Computed values

orthorhombic BaCuV₂O₇ (Pnma, orthorhombic) by r2SCAN and HSE06 -> position of the strongest infrared absorption band 746 1/cm, IR intensity of the most intense mode 2943 km/mol, infrared intensity sum 8453 km/mol, maximum polar LO phonon wavenumber 1059 1/cm
BaY2S4 (Cmcm) by r2SCAN+rVV10 and r2SCAN -> position of the strongest infrared absorption band 205 1/cm, IR intensity of the most intense mode 951 km/mol, infrared intensity sum 3724 km/mol, maximum polar LO phonon wavenumber 365 1/cm
hexagonal WMoS₄ (P6̄m2, hexagonal) by r2SCAN+rVV10 and r2SCAN -> position of the strongest infrared absorption band 384 1/cm, IR intensity of the most intense mode 38.8 km/mol, infrared intensity sum 54.3 km/mol, maximum polar LO phonon wavenumber 473 1/cm
tetragonal NiTiTaO₆ (P4₂nm, tetragonal) by r2SCAN+U and HSE06 -> position of the strongest infrared absorption band 558 1/cm, IR intensity of the most intense mode 3223 km/mol, infrared intensity sum 13249 km/mol, maximum polar LO phonon wavenumber 798 1/cm
monoclinic Tl₂ZrSe₃ (P2₁/m, monoclinic) by r2SCAN+rVV10 and r2SCAN -> position of the strongest infrared absorption band 115 1/cm, IR intensity of the most intense mode 916 km/mol, infrared intensity sum 2184 km/mol, maximum polar LO phonon wavenumber 249 1/cm
rhombohedral TlSmSe₂ (R3̄m, rhombohedral) by r2SCAN+rVV10 and r2SCAN -> position of the strongest infrared absorption band 124 1/cm, IR intensity of the most intense mode 705 km/mol, infrared intensity sum 1042 km/mol, maximum polar LO phonon wavenumber 197 1/cm
tetragonal La₂AgCuO₂Se₂ (P4̄m2, tetragonal) by r²SCAN -> position of the strongest infrared absorption band 294 1/cm, IR intensity of the most intense mode 2858 km/mol, infrared intensity sum 5428 km/mol, maximum polar LO phonon wavenumber 532 1/cm
orthorhombic TbBS₃ (Pna2₁, orthorhombic) by r²SCAN -> position of the strongest infrared absorption band 803 1/cm, IR intensity of the most intense mode 562 km/mol, infrared intensity sum 2565 km/mol, maximum polar LO phonon wavenumber 900 1/cm
alpha-cristobalite SiO₂ by r²SCAN -> position of the strongest infrared absorption band 1084 1/cm, IR intensity of the most intense mode 1204 km/mol, infrared intensity sum 2443 km/mol, maximum polar LO phonon wavenumber 1246 1/cm
Sc4N2Se3 (C2/m) by r²SCAN -> position of the strongest infrared absorption band 637 1/cm, IR intensity of the most intense mode 4669 km/mol, infrared intensity sum 11314 km/mol, maximum polar LO phonon wavenumber 778 1/cm
triclinic CaAg₂ZnF₈ (P1̄, triclinic) by r2SCAN and HSE06 -> position of the strongest infrared absorption band 373 1/cm, IR intensity of the most intense mode 866 km/mol, infrared intensity sum 3086 km/mol, maximum polar LO phonon wavenumber 553 1/cm
Ag2CdI4 (I-42m) by r2SCAN+rVV10 and r2SCAN -> position of the strongest infrared absorption band 110 1/cm, IR intensity of the most intense mode 89.6 km/mol, infrared intensity sum 331 km/mol, maximum polar LO phonon wavenumber 153 1/cm
spinel CdCr₂O₄ by r2SCAN+U and HSE06 -> position of the strongest infrared absorption band 456 1/cm, IR intensity of the most intense mode 3169 km/mol, infrared intensity sum 4717 km/mol, maximum polar LO phonon wavenumber 689 1/cm
cubic K₄CaU₃O₁₂ (Im3̄m, cubic) by r²SCAN -> position of the strongest infrared absorption band 464 1/cm, IR intensity of the most intense mode 13219 km/mol, infrared intensity sum 23008 km/mol, maximum polar LO phonon wavenumber 755 1/cm
trigonal KCaBe₂(BO₃)₂F (P3̄1c, trigonal) by r²SCAN -> position of the strongest infrared absorption band 1259 1/cm, IR intensity of the most intense mode 4584 km/mol, infrared intensity sum 9744 km/mol, maximum polar LO phonon wavenumber 1402 1/cm
triclinic MgGaAlTeSe₃ (P1, triclinic) by r2SCAN+rVV10 and r2SCAN -> position of the strongest infrared absorption band 280 1/cm, IR intensity of the most intense mode 322 km/mol, infrared intensity sum 1961 km/mol, maximum polar LO phonon wavenumber 381 1/cm
monoclinic Ba₃SrN₂F₂ (Cm, monoclinic) by r²SCAN -> position of the strongest infrared absorption band 206 1/cm, IR intensity of the most intense mode 1015 km/mol, infrared intensity sum 6364 km/mol, maximum polar LO phonon wavenumber 451 1/cm
trigonal MgZnSeS (P3m1, trigonal) by r²SCAN -> position of the strongest infrared absorption band 349 1/cm, IR intensity of the most intense mode 479 km/mol, infrared intensity sum 1149 km/mol, maximum polar LO phonon wavenumber 389 1/cm
half-Heusler HfCoSb by r²SCAN -> position of the strongest infrared absorption band 236 1/cm, IR intensity of the most intense mode 1404 km/mol, infrared intensity sum 1435 km/mol, maximum polar LO phonon wavenumber 287 1/cm
orthorhombic DyAsTe (Pnma, orthorhombic) by r²SCAN -> position of the strongest infrared absorption band 133 1/cm, IR intensity of the most intense mode 154 km/mol, infrared intensity sum 504 km/mol, maximum polar LO phonon wavenumber 174 1/cm
cubic Ca₂AuAs (Fm3̄m, cubic) by r²SCAN -> position of the strongest infrared absorption band 146 1/cm, IR intensity of the most intense mode 2276 km/mol, infrared intensity sum 2360 km/mol, maximum polar LO phonon wavenumber 191 1/cm
monoclinic La₂Hf₂O₇ (P2₁, monoclinic) by r²SCAN -> position of the strongest infrared absorption band 251 1/cm, IR intensity of the most intense mode 847 km/mol, infrared intensity sum 11786 km/mol, maximum polar LO phonon wavenumber 782 1/cm
tetragonal GeSi₃ (P4̄m2, tetragonal) by r²SCAN -> position of the strongest infrared absorption band 488 1/cm, IR intensity of the most intense mode 0.95 km/mol, infrared intensity sum 2.81 km/mol, maximum polar LO phonon wavenumber 495 1/cm
Er₂Sn₂O₇ pyrochlore by r²SCAN -> position of the strongest infrared absorption band 345 1/cm, IR intensity of the most intense mode 3960 km/mol, infrared intensity sum 8097 km/mol, maximum polar LO phonon wavenumber 707 1/cm